DFT results

compound & symmetry & functional & remark & lowest plasmon energy ħω_p (highest-conductivity or averaged polarization) [eV] \\
\hline
NdScTe6 & C2/m & r2SCAN+rVV10, for the best-conducting or the mean polarisation & above a zero of ε1 at 3.47 eV that is too damped to count & 16.42 \\
trigonal Zr₆CN₂ & P3̄1m & r2SCAN, for the best-conducting or the mean polarisation & above a zero of ε1 at 0.61 eV that is too damped to count & 16.17 \\
tetragonal BaMgSb₂ & I4/mmm & r2SCAN+rVV10, for the best-conducting or the mean polarisation & - & 1.76 \\
hexagonal YTaB₄ & P6/mmm & r2SCAN, for the best-conducting or the mean polarisation & above a zero of ε1 at 1.12 eV that is too damped to count & 20.57 \\